PBEsol+DMFT gives Ba₂CuAuO₄ [P4/mmm] (-3% biaxial strain in the (100) plane) an electronic heat capacity coefficient γ of 20.608 mJ/(mol K²). PBEsol+DMFT predicts that Zr₂Ni₂Sn [Cmmm] (+1.5% biaxial strain in the (010) plane, other dimensions held) has an electronic heat capacity coefficient γ of 8.220 mJ/(mol K²). PBEsol+DMFT gives FeNb₂S₆ [Cc] an electronic heat capacity coefficient γ of 28.485 mJ/(mol K²). PBEsol+DMFT predicts that VSeTe [P3m1] has an electronic heat capacity coefficient γ of 19.023 mJ/(mol K²). PBEsol+DMFT predicts that PdNi₃Ge₂ [P4mm] has an electronic heat capacity coefficient γ of 2.760 mJ/(mol K²). PBEsol+DMFT gives CdZr₂Mo [P4/mmm] an electronic heat capacity coefficient γ of 8.192 mJ/(mol K²). PBEsol+DMFT gives YRhPtAu [Pmmm] an electronic heat capacity coefficient γ of 7.316 mJ/(mol K²). PBEsol+DMFT predicts that Mn3N [P6322] (remark: not the ground state) has an electronic heat capacity coefficient γ of 40.52 mJ/(mol K²). PBEsol+DMFT predicts that D019 Fe3Ga [P63/mmc] (-1.6% biaxial strain in the (10-10) plane) has an electronic heat capacity coefficient γ of 87.92 mJ/(mol K²). PBEsol+DMFT predicts that alpha-AuTi₃ [Pm-3m] has an electronic heat capacity coefficient γ of 22.112 mJ/(mol K²). PBEsol+DMFT gives L12 Pd3Sn [Pm-3m] (+0.75% biaxial strain in the (111) plane) an electronic heat capacity coefficient γ of 1.500 mJ/(mol K²). PBEsol+DMFT gives TiCo₂Al₂ [R3m] an electronic heat capacity coefficient γ of 24.495 mJ/(mol K²). PBEsol+DMFT predicts that Ti2FeIr [Fm-3m] has an electronic heat capacity coefficient γ of 22.508 mJ/(mol K²). PBEsol+DMFT predicts that IrCo₃Si₂ [Pmc2₁] has an electronic heat capacity coefficient γ of 19.512 mJ/(mol K²). PBEsol+DMFT predicts that Nb₂IrCo₃ [R-3m] has an electronic heat capacity coefficient γ of 27.594 mJ/(mol K²). PBEsol+DMFT gives Ti₂HfMoC₄ [C2/m] an electronic heat capacity coefficient γ of 6.760 mJ/(mol K²). PBEsol+DMFT predicts that La3NiIr2Zn3 [P-62m] has an electronic heat capacity coefficient γ of 12.987 mJ/(mol K²). PBEsol+DMFT predicts that a (001)-oriented NbSi surface [P2₁3] (5.0 Å film) has an electronic heat capacity coefficient γ of 3.768 mJ/(mol K²). PBEsol+DMFT gives NbSnS4 [C2/m] an electronic heat capacity coefficient γ of 9.000 mJ/(mol K²). PBEsol+DMFT gives Ta₂WMoCo₈ [P3m1] an electronic heat capacity coefficient γ of 76.09 mJ/(mol K²). PBEsol+DMFT gives a (110)-oriented CoAg₃Zn₄ surface [P4/mmm] (6.0 Å film) an electronic heat capacity coefficient γ of 24.792 mJ/(mol K²). PBEsol+DMFT gives NbPt2 [Cmcm] an electronic heat capacity coefficient γ of 3.963 mJ/(mol K²). Measurements on unstrained Co (P63/mmc) find a Sommerfeld coefficient of 4.73 mJ/(mol K²) (low-temperature specific heat). PBEsol+DMFT gives Co [P4₁32] (-1.2% biaxial strain in the (001) plane) an electronic heat capacity coefficient γ of 15.93 mJ/(mol K²). PBEsol+DMFT predicts that CoPt₅Ni₆ [Immm] has an electronic heat capacity coefficient γ of 143.6 mJ/(mol K²).